{"formula": "Al2S3", "sg": "Pna21", "xc": "r²SCAN", "unit-cell volume [Å³]": 730.0, "number of formula units Z": 8, "volume per atom [Å³]": 18.25}
{"formula": "LiZn5V5O17(SO4)", "sg": "P1", "xc": "r2SCANh", "unit-cell volume [Å³]": 390.7, "number of atoms in the cell": 33}
{"formula": "Cr2 Mo1 Nb2 Ta1", "sg": "Cmmm, orthorhombic", "xc": "PBEsol", "unit-cell volume [Å³]": 181.0, "number of formula units Z": 2, "volume per atom [Å³]": 15.09}
{"formula": "B1 Mn6 Ti6", "sg": "Fd-3m, cubic", "xc": "PBE", "unit-cell volume (104 atoms) [Å³]": 1398}
{"formula": "Os1 Pd4 Ru2", "sg": "C2/m, monoclinic", "xc": "BEEF-vdW", "unit-cell volume (Z = 2) [Å³]": 208.5}
{"formula": "Pt2 W1", "sg": "Cmcm, orthorhombic", "xc": "r²SCAN", "unit-cell volume (Z = 4) [Å³]": 182.5}
{"formula": "O9 Sn1 Sr2 Ti3", "sg": "Pm, monoclinic", "xc": "r²SCAN", "unit-cell volume [Å³]": 185.5, "number of formula units Z": 1}
{"formula": "Pb7 S1 Se3 Te3", "sg": "Cm, monoclinic", "xc": "PBEsol", "unit-cell volume [Å³]": 844.6, "number of formula units Z": 2, "volume per atom [Å³]": 30.16}